First-principles data

Calculations on the tetragonal Mg2TeS(101) surface (space group #122) (outermost layer half a plane of Mg, subsurface Te) with r2SCAN+rVV10 yield a filled surface states above valence top of 0.12 eV, an empty surface states below conduction bottom of 0.31 eV and a tensile surface stress averaged over directions of 1.1 N/m. Calculations on orthorhombic Sn2La (space group #65) with r²SCAN yield a width of hyperbolic range of 0.00 eV and a mean interband ε2 from 800 to 2500 nm of 38. Calculations on orthorhombic ZnCoTi (space group #63) (cell parameters taken from ZrCoZn) with r²SCAN yield a lowest optical phonon at the zone centre (negative if imaginary) of 95.29 cm⁻¹. With r2SCAN+rVV10, we obtain for CsLiTlBr3 (space group P21/m) a hole mass (along b) of 3.3 m_e, a hole mass (at 15° from [101]) of 5.2 m_e and a hole mass (at 17° from [10−1]) of 19 m_e.